First-principles data

Task: estimate the r²SCAN result for Sr2HfTcO6 (space group Fm-3m, cubic).
Answer: shortest Tc–O bond length 1.99 angstrom, shortest Hf–O bond length 2.05 angstrom and shortest Sr–O bond length 2.86 angstrom

Task: estimate the HSE06 result for As on Si's site next to C on O's site in alpha-quartz SiO2 (space group P3221) (remark: As_Si–C_O can rearrange into a lower defect; the host may rearrange around As_Si–C_O(+2)).
Answer: total magnetic moment in charge state +2 1 Bohr magnetons